[r²SCAN] Mn₆RuRh (P4/mmm): incompressibility = 125 GPa
[DD-RSH-CAM] CdAlSbTe (R3m), V_Te (remark: further charges may be stable): E(2+/0) - E_VBM = 0.60 eV, E_CBM - E(2+/0) = 1.37 eV, E(0/2-) - E_VBM = 1.62 eV, E_CBM - E(0/2-) = 0.35 eV